First-principles data

r²SCAN with HSE06's shift gives amorphous S₅₈Ge₂₆Te₁₆ (remark: a learned potential made the glass; this method failed a lab check: Tauc gap, between like materials) a calculated Eg (Tauc) of 1.601 eV. r²SCAN with HSE06's shift gives amorphous Se₄₆Ge₃₇Te₁₇ (remark: a learned potential made the glass; this method failed a lab check: Tauc gap, between like materials) a calculated Eg (Tauc) of 0.937 eV. r²SCAN with HSE06's shift gives amorphous SiO₂-Al₂O₃-GeO₂ (18.1 mol% GeO₂ and 13 mol% Al₂O₃, balance SiO₂) (remark: a learned potential made the glass) a calculated Eg (Tauc) of 5.399 eV and an index of refraction (n) for 633 nm light of 1.532. r²SCAN with HSE06's shift gives amorphous Al₀.₆Si₀.₄O₁.₄₆N₀.₁₆ (remark: a learned potential made the glass) a calculated Eg (Tauc) of 5.754 eV and an index of refraction (n) for 633 nm light of 1.664. r²SCAN with HSE06's shift gives amorphous Al₂O₃-ZrO₂ (30.5 mol% ZrO₂, balance Al₂O₃) (remark: a learned potential made the glass) a calculated Eg (Tauc) of 5.512 eV and an index of refraction (n) for 633 nm light of 1.799. r²SCAN with HSE06's shift predicts that amorphous Ta₂O₅-ZrO₂ (27.6 mol% ZrO₂, balance Ta₂O₅) (remark: a learned potential made the glass) has a calculated Eg (Tauc) of 4.673 eV and an index of refraction (n) for 633 nm light of 2.122. r²SCAN with HSE06's shift predicts that amorphous Si30Ge28Se37Te5 (remark: a learned potential made the glass; this method failed a lab check: Tauc gap, between like materials) has a calculated Eg (Tauc) of 1.167 eV. r²SCAN with HSE06's shift gives amorphous Hf₀.₅Mg₀.₅O₀.₆₇N₀.₅₅ (remark: a learned potential made the glass) a calculated Eg (Tauc) of 3.531 eV and an index of refraction (n) for 633 nm light of 2.201. r²SCAN with HSE06's shift predicts that amorphous La59Si30Al11 oxide (remark: a learned potential made the glass) has a calculated Eg (Tauc) of 5.78 eV and an index of refraction (n) for 633 nm light of 1.867. r²SCAN with HSE06's shift predicts that amorphous TiO₂-GeO₂-Al₂O₃ (38.5 mol% GeO₂ and 4.2 mol% Al₂O₃, balance TiO₂) (remark: a learned potential made the glass) has a calculated Eg (Tauc) of 4.239 eV and an index of refraction (n) for 633 nm light of 2.058. r²SCAN with HSE06's shift gives amorphous Al₀.₄₆La₀.₂₄Y₀.₁₉B₀.₁₁O₀.₇₃N₀.₅₁ (remark: a learned potential made the glass) a calculated Eg (Tauc) of 3.930 eV and an index of refraction (n) for 633 nm light of 2.047. r²SCAN with HSE06's shift predicts that amorphous B₂O₃-Al₂O₃-GeO₂-SiO₂ (21.3 mol% B₂O₃, 20.6 mol% Al₂O₃ and 17 mol% SiO₂, balance GeO₂) (remark: a learned potential made the glass) has a calculated Eg (Tauc) of 5.268 eV and an index of refraction (n) for 633 nm light of 1.569. r²SCAN with HSE06's shift gives amorphous Si74Zr21B5 oxynitride with 19% N (remark: a learned potential made the glass) a calculated Eg (Tauc) of 4.544 eV and an index of refraction (n) for 633 nm light of 1.730. r²SCAN with HSE06's shift predicts that amorphous Ge42P8Se31Te19 (remark: a learned potential made the glass; this method failed a lab check: Tauc gap, between like materials) has a calculated Eg (Tauc) of 0.595 eV. r²SCAN with HSE06's shift predicts that amorphous Ge39P5Te56 (remark: a learned potential made the glass; this method failed a lab check: Tauc gap, between like materials) has a calculated Eg (Tauc) of 0.378 eV. r²SCAN with HSE06's shift gives amorphous TiO₂-HfO₂-Al₂O₃ (36.1 mol% HfO₂ and 9.3 mol% Al₂O₃, balance TiO₂) (remark: a learned potential made the glass) a calculated Eg (Tauc) of 4.12 eV and an index of refraction (n) for 633 nm light of 2.219.